{"formula": "MgZn4Te5", "sg": "P3m1", "xc": "r²SCAN+rVV10", "total-energy difference E(nonpolar reference) − E(polar) [meV per atom]": 150}